Simulation summary

radium telluride (RaTe) (Fm-3m, No. 225) by r²SCAN+rVV10 => cell volume V 375.4 Å³, number of atoms in the cell 8
intermetallic MoCo2Ag (P4/mmm, No. 123) by MACE-MPA-0 (machine-learned potential) => cell volume V (Z = 1) 54.01 Å³
InGa3TeSe2S (Pm, No. 6) by rev-vdW-DF2 => cell volume V 217.4 Å³, number of atoms in the cell 8
intermetallic LaAu12Al6 (R-3m, No. 166) by r²SCAN => cell volume V (hexagonal axes) 1062 Å³, number of atoms in the cell 57
Cs2NaLi4SbTe2 (P4/nmm, No. 129) by HSE06+D3 => cell volume V 532.2 Å³, number of formula units Z 2
Ga4PAs3 (Pm) by GFN1-xTB (tight binding) => cell volume V 188.8 Å³, number of formula units Z 1
RbGaSi7Te12 (P1, No. 1) by GGA-PBEsol => cell volume V (21 atoms) 929.2 Å³, volume per atom 44.25 Å³
intermetallic Mn2Fe5Pd3 (P2/m, No. 10) by SevenNet-l3i5 (machine-learned potential) => cell volume V (10 atoms) 127.4 Å³
lutetium sulfide (Lu2S) (P6_3mc, No. 186) by LDA => cell volume V (6 atoms) 131.4 Å³
magnesium selenide (MgSe) (P4_2/mnm, No. 136) by r²SCAN => cell volume V (Z = 4) 218.3 Å³, volume per atom 27.28 Å³
Ca2NF (R-3m, No. 166) by r²SCAN => cell volume V (hexagonal axes, Z = 3) 183.5 Å³
intermetallic Ti2Nb (I4/mmm, No. 139) by LAK => cell volume V (6 atoms) 110.2 Å³
vanadium tungsten carbide (V3WC4) (Pm-3m, No. 221) by GGA-PBE => cell volume V 75.53 Å³, number of formula units Z 1, volume per atom 9.441 Å³
CaCu3Si2Ge2O12 (C2/m) by r²SCAN+rVV10 => cell volume V 352.5 Å³, number of formula units Z 2
yttrium scandium nitride (YScN2) (P4/mmm, No. 123) by r²SCAN => cell volume V (4 atoms) 52.68 Å³
Sn2Si6Ge3C5 (Imm2, No. 44) by GGA-PBE => cell volume V 499.4 Å³, number of formula units Z 2